compound & symmetry & theory & remark & result \\
\hline
A15 V3Pd & Pm-3n & DFT-r2SCAN & metallic, and in good metals electrons carry most of the heat & B/G 2.01; speed of sound (longitudinal) 6.27 km s⁻¹; v_t 3.43 km s⁻¹; Debye-averaged speed of sound 3.83 km s⁻¹; Debye temperature (Θ_D) 475 K; minimum phonon thermal conductivity 1.3 W/m·K \\
monoclinic InMnLaS3 & P21/m & DFT-r2SCAN & - & Curie–Weiss temperature -990 K \\